Calculated properties

Ni4(PO4)3 (I-42d) was studied in r2SCAN+U (remark: the magnetic order is undecided), where its total magnetic moment equals 7.00 μB/formula unit. Within r2SCAN+D3, La3Si2 (P4/mbm) is found to have a magnetic moment per formula unit of 0.71 μB.